Calculated properties

Q: What does r2SCAN+rVV10 shifted to the HSE06 gap give for Cs2AgLaBr6 (Fm-3m)?
A: The photon energy at which the direct absorption coefficient reaches 10 μm⁻¹ is 5.41 eV, the α<sub>direct</sub> at λ = 589 nm is 0.00 per μm and the ideal solar cell efficiency η (thickness L = 0.5 μm, direct absorption) is 0.0 %.

Task: estimate the BEEF-vdW result for tetragonal FeGe<sub>3</sub>V<sub>4</sub> (I4/mcm, no. 140).
Answer: average DOS within approximately ±0.4 eV of the Fermi level 0.878 states/eV per atom, spin polarisation in the vicinity of the Fermi level -2.12 % and largest atomic spin magnetic moment 2.045 μB

Q: What does r2SCAN+rVV10 give for monoclinic Ba<sub>2</sub>Te<sub>6</sub>Y<sub>3</sub> (C2/m, no. 12)?
A: The shear modulus is 22 GPa and the elastic modulus (E) is 55 GPa.

Task: estimate the HSE06 hybrid DFT result for hexagonal CsLaTe<sub>2</sub> (P6<sub>3</sub>/mmc, no. 194).
Answer: calculated band-gap energy 2.26 eV

Task: estimate the N12 result for orthorhombic Co<sub>2</sub>Rh<sub>3</sub>V<sub>3</sub> (Immm, no. 71) (pressurized to 12 GPa).
Answer: average DOS within approximately ±0.2 eV of the Fermi level 1.134 states/eV per atom, spin polarisation in the vicinity of the Fermi level -1.52 % and largest atomic spin magnetic moment 0.343 μB

Q: What does r2SCAN + SOC give for valence-band holes in cubic BeCd<sub>3</sub>Se<sub>4</sub> (P-43m, no. 215)?
A: The S (900 K, doping 1e+18 cm⁻³) is 765 μV/K, the S (900 K, doping 1e+19 cm⁻³) is 566 μV/K, the S (900 K, doping 1e+20 cm⁻³) is 370 μV/K and the S (900 K, doping 1e+21 cm⁻³) is 187 μV/K.

Task: estimate the r2SCAN meta-GGA result for orthorhombic Hg<sub>2</sub>MoO<sub>6</sub>Se (Pbcm, no. 57).
Answer: 2p-projected electron count per O site in the occupied bands 4.8 and centre of gravity of the occupied O 2p states with respect to the top of the valence band -2.97 eV

Task: estimate the r2SCAN meta-GGA result for monoclinic Cu<sub>2</sub>MgSe<sub>3</sub>SiTe (Cm, no. 8).
Answer: phonon cutoff frequency 415 1/cm, ω<sub>LO</sub>,max at Γ 414 1/cm, average phonon frequency 172 1/cm, Debye temperature from the first moment of the phonon density of states 331 K, largest gap in the phonon spectrum 83 1/cm and ZPE 32.0 meV atom⁻¹

Q: What does DFT-LDA give for tetragonal AuIr<sub>5</sub> (P4/mmm, no. 123)?
A: The average DOS within approximately ±0.2 eV of the Fermi level is 0.890 states/eV per atom.

Task: estimate the r2SCAN meta-GGA result for tetragonal La<sub>8</sub>SbSi<sub>5</sub> (I-4, no. 82).
Answer: mean Bader charge on lanthanum atoms 1.38 e, mean Bader charge on silicon atoms -1.88 e and mean Bader charge on antimony atoms -1.67 e

Q: What does vdW-DF give for the (100) tetragonal Ca<sub>2</sub>Ga<sub>2</sub>Sr surface (I4/mmm, no. 139) (slab thickness = 7.3 Å)?
A: The average DOS within approximately ±0.2 eV of the Fermi level is 0.865 states/eV per atom.

Q: What does r2SCAN+rVV10 give for monoclinic Ba<sub>2</sub>Br<sub>6</sub>Cu (P2<sub>1</sub>/c, no. 14)?
A: The net spin moment is 0.11 μB/atom.